First-principles data

When perovskite LaNiO3 (R-3c, rhombohedral) is calculated with DFT (PBE), the net moment is 0.55 μB/formula unit.
When Ir1 Ni2 O5 (P-1, triclinic) is calculated with r2SCAN+U (remark: the magnetic order is undecided), the net moment is 1.00 μB/formula unit.
We ran r2SCAN meta-GGA on As15 Pd1 Zr16 (Im-3m, cubic) and found that its net moment is 0.00 μB/formula unit.
We ran r2SCAN+U on Ni2 O4 Ti1 (Fd-3m, cubic) and found that its net moment is 4.00 μB/formula unit.
When Cs2 Cu1 Rb1 S4 Se1 W1 (P21/m, monoclinic) is calculated with DFT (PBEsol), the net moment is 0.00 μB/formula unit.
We ran rev-vdW-DF2 on Au1 Cs1 Zn2 (R3m, rhombohedral) and found that its net moment is 0.00 μB/formula unit.
We ran PBEsol+SOC on SmGaSe2 (Pm) (remark: another spin order may be lower) and found that its net moment is 5.35 μB/formula unit.
When N4 Sc2 Zr3 (P-3m1, trigonal) is calculated with r2SCAN+rVV10 (remark: the magnetic order is undecided), the net moment is 0.42 μB/formula unit.
We ran r2SCAN+rVV10 on B2 O6 Pb1 Sr1 (R-3, rhombohedral) and found that its net moment is 0.00 μB/formula unit.
We ran DFT (PBEsol) on B20 PtAl (P213, cubic) and found that its net moment is 0.00 μB/formula unit.
We ran HSEsol on CdZnSiSe4 (I-4) and found that its net moment is 0.00 μB/formula unit.
When AgScO2 (R-3m) is calculated with r2SCAN meta-GGA, the net moment is 0.00 μB/formula unit.
When Co2 Ni1 O6 (C2/m, monoclinic) is calculated with r2SCAN+U, the net moment is 0.00 μB/formula unit.
When Co3 Fe1 (P63/mmc, hexagonal) is calculated with DFT (PBEsol), the net moment is 7.12 μB/formula unit.
We ran DFT (PBEsol) on Ba2 Ni3 S5 (Cmmm, orthorhombic) (remark: another spin order may be lower) and found that its net moment is 0.83 μB/formula unit.
We ran r2SCAN meta-GGA on NaPd3Hg5 (P4/nmm) and found that its net moment is 0.00 μB/formula unit.
When Fe1 Mn2 Zn1 (P4/mmm, tetragonal) is calculated with vdW-DF-cx, the net moment is 6.14 μB/formula unit.
We ran r2SCANh on Ge1 N4 Sn1 Zn2 (Pc, monoclinic) and found that its net moment is 0.00 μB/formula unit.
We ran DFT-LDA on As1 Mn1 W1 (P4/nmm, tetragonal) (remark: not the ground state) and found that its net moment is 2.47 μB/formula unit.
When Al2 Cr3 Fe1 (P4mm, tetragonal) is calculated with r2SCAN meta-GGA, the net moment is 1.7 μB/formula unit.
We ran DFT-LDA on Ga1 In1 Ti1 Y1 (F-43m, cubic) (remark: not the ground state) and found that its net moment is 0.61 μB/formula unit.
When Fe7 O12 Ru1 (R3, rhombohedral) is calculated with r2SCAN+U (remark: the magnetic order is undecided), the net moment is 4.0 μB/formula unit.
We ran r2SCAN meta-GGA on Na3CoCr3S8 (R-3m) and found that its net moment is 8.00 μB/formula unit.
When AgSbF4 (C2221) is calculated with r2SCAN+rVV10, the net moment is 0.00 μB/formula unit.